First-principles data

## Ta2Ru6B (Fm-3m)
linear response in PBEsol results
λe-ph: 0.48

## cubic Nb6GaAs (Pm-3)
linear response in r²SCAN results
λe-ph: 1.58

## hexagonal HfTi2TaN4 (P-6m2)
linear response in r²SCAN results
λe-ph: 0.67

## rhombohedral LiMo4N5 (R3m)
linear response in r²SCAN results
λe-ph: 1.20

## monoclinic Sc6S5 (C2/m)
linear response in r²SCAN results
λe-ph: 0.36